Calculated properties

When Ti2VO4 in Fdd2 is calculated with Boltzmann equation in r2SCAN+U (remark: without scattering by spins), the ratio of maximum to minimum directional lattice thermal conductivity at room temperature from the Boltzmann transport equation with r2SCAN+U is 1.53, the lattice thermal conductivity along the least conductive direction at room temperature (BTE, r2SCAN+U) is 8.41 W m⁻¹ K⁻¹ and the average lattice thermal conductivity at room temperature (r2SCAN+U) is 10.31 W m⁻¹ K⁻¹.